Calculated properties

We ran DFT-r2SCAN on Al2 P1 Si4 Y3 Zn2 (space group R3m) and found that its magnetic moment per formula unit is 0.00 μB. We ran r²SCAN+rVV10 on Ge1 K3 Sb3 Sn2 (space group P3m1) and found that its magnetic moment per formula unit is 0.00 μB.